Simulation summary

Sc6Ru3Pt2 [Immm] | DFT (PBEsol) | unit cell volume (Z = 2) 385.5 Å³
Ru2Ir4CoCu [C222] | hybrid DFT (HSE06) (remark: doubtful) | unit cell volume (Z = 2) 215.0 Å³
LiCa5Zn5Sn [Imm2] | DFT (PBEsol) | unit cell volume 541.6 Å³ | number of formula units Z 2
TaAuNi2 [I4/mmm] | DFT (PBEsol) | unit cell volume 108.4 Å³ | number of atoms in the cell 8